Computed values

Q: What does DFT (PBEsol) give for CdLi2STe (P3m1, #156)?
A: The unit cell volume is 108.4 Å³ and the number of atoms in the cell is 5.

Q: What does r²SCAN+rVV10 give for CuZnZrTe3 (C2/m)?
A: The unit cell volume (Z = 4) is 643.0 Å³.

Q: What does r²SCAN+D4 give for 1T-NbTe2 (P-3m1)?
A: The unit cell volume is 82.77 Å³, the number of formula units Z is 1 and the volume per atom is 27.59 Å³.

Q: What does HSEsol+SOC give for MoPtAl2 (P4/mmm)?
A: The unit cell volume is 57.24 Å³, the number of atoms in the cell is 4 and the volume per atom is 14.31 Å³.

Task: estimate the r2SCAN meta-GGA result for AlMnLa2O6 (R-3, #148).
Answer: unit cell volume (hexagonal axes, 30 atoms) 344.7 Å³

Q: What does DFT (PBEsol) give for Ru2Ga (Cmmm)?
A: The unit cell volume (6 atoms) is 84.21 Å³.

Q: What does GFN1-xTB (tight binding) give for SbB3As4 (P-4m2, #115)?
A: The unit cell volume is 125.6 Å³ and the number of atoms in the cell is 8.

Task: estimate the DFT (PBE) result for BGaAlP3 (Imm2).
Answer: unit cell volume (Z = 2) 210.7 Å³ and volume per atom 17.56 Å³